Computed values

At the SevenNet-0 (machine-learned potential) level, a (11-20) slab of ordered Rb0.8K0.2H in R-3m (8.3 Å film) shows a surface energy γ of 0.28 J m⁻². At the DFT-r2SCAN level, a (3-1-21) slab of ordered MnGe0.25Si0.75 in R3 shows a surface energy γ of 1.64 J m⁻². At the DFT-r2SCAN level, a (011) slab of Ta2MoTcNi2B4 in Pmm2 (no spin) shows a surface energy γ of 3.43 J m⁻². According to DFT-r2SCAN, the (001) surface of BaAg2CuV2O8 in P-1 (ending in half a plane of Cu over O, O, Ag, O, V, O and Ba) has a surface energy γ of 0.64 J m⁻². At the DFT-r2SCAN level, a (10-11) slab of Hf5Al3N in P6_3/mcm (outermost layer half a plane of HfAl, subsurface HfAl and Hf) shows a surface energy γ of 2.13 J m⁻². According to DFT-r2SCAN, the (10-11) surface of Cs2RbTaO4 in R-3 (remark: perhaps lowered by a distortion) has a surface energy γ of 0.25 J m⁻². At the DFT-r2SCAN level, the (110) surface of ScNb2Si2 in P4/mbm shows a surface energy γ of 2.56 J m⁻². According to r2SCAN+rVV10, a (130) slab of Y3AuO in Cmcm has a surface energy γ of 1.23 J m⁻². At the PET-OMAD-S (machine-learned potential) level, a (100) slab of MgY2Cu2 in P4/mbm (3.8 Å film) shows a surface energy γ of 1.17 J m⁻². At the DFT-r2SCAN level, a (212) slab of brown phase BaNd2CuO5 (remark: may be polar) shows a surface energy γ of 1.24 J m⁻². According to r2SCAN+rVV10, a (001) slab of SrI2 in Pbca has a surface energy γ of 0.31 J m⁻². At the DFT-r2SCAN level, a (10-11) slab of rhombohedral B4C (remark: may be polar) shows a surface energy γ of 3.10 J m⁻². At the DFT-r2SCAN level, a (110) slab of ScNbO4 in C2/m (7.4 Å film) shows a surface energy γ of 0.74 J m⁻². At the r2SCAN+U level, a (01-12) slab of HgNiO2 in R-3m shows a surface energy γ of 0.51 J m⁻². At the DFT-r2SCAN level, a (001) slab of BaAl2C2 in I4/mmm (remark: may be polar) shows a surface energy γ of 1.86 J m⁻². According to DFT-r2SCAN, the (110) surface of SmGaN in P4/nmm has a surface energy γ of 0.69 J m⁻². At the DFT-r2SCAN level, the (110) surface of MnFe4Si3 in Im-3m shows a surface energy γ of 2.14 J m⁻². According to DFT-r2SCAN, a (110) slab of Ti2ZnAl in P4/mmm has a surface energy γ of 1.75 J m⁻².